Calculated properties

Compound; Space group; System; Theory; Remark; Result
BaAl(BO3)F2; P-62c; O on F's site; r2SCAN with HSE06 band edges; -; "E_ZPL (electron capture, initial charge 0) 5.39 eV; Franck–Condon shift for electron capture at charge 0 1.68 eV; average phonon energy ⟨ħω⟩ for electron trapping at a defect of charge 0 61 meV; lower bound on the Huang–Rhys factor S for electron capture in charge state 0 27.6; classical energy barrier to non-radiative electron capture by the defect in charge state 0 2.06 eV; vertical emission energy for radiative electron capture by the 0 state 3.72 eV"
LaRuIn4; Pmma, #51; (001) face, 14.8 Å film; GGA-PBEsol; -; E_surf 1.01 J m-2
ordered Ba0.5Sr0.5Pt2; F-43m, #216; -; r²SCAN; -; "ε2 at 0.5 eV excluding the intraband (Drude) term 37; ε2 at 0.75 eV excluding the intraband (Drude) term 25; ε2 at 1 eV excluding the intraband (Drude) term 20; ε2 at 1.25 eV excluding the intraband (Drude) term 20; ε2 at 1.5 eV excluding the intraband (Drude) term 26; ε2 at 2 eV excluding the intraband (Drude) term 28"
a-Al0.5Ti0.5O1.5N0.17/1L WSe2 stack; -; -; r2SCAN with hybrid band edges; "a learned potential made the glass; this method failed its lab check"; "electron injection barrier 0.276 eV; hole injection barrier 2.832 eV"
molybdenum mononitride (MoN); P3m1, #156; Sn_Mo center, 1 in 18; r²SCAN; -; density of states N(E) averaged over approximately EF ± 0.4 eV 0.537 states/eV per atom
Ti2Ir3Zn2; C2/m; -; r²SCAN; -; "unsigned quadrupole coupling constant (QCC) of Zn 16.5 MHz; frequency of the uppermost Zn NQR line 4.53 MHz"
Rb2InGaAs2O; Cm, #8; at 4 GPa; r²SCAN; -; electron effective mass m* 0.30 m₀
wurtzite zinc telluride; P6_3mc, #186; -; r2SCAN+rVV10; -; specific heat capacity at room temperature 0.251 J/g·K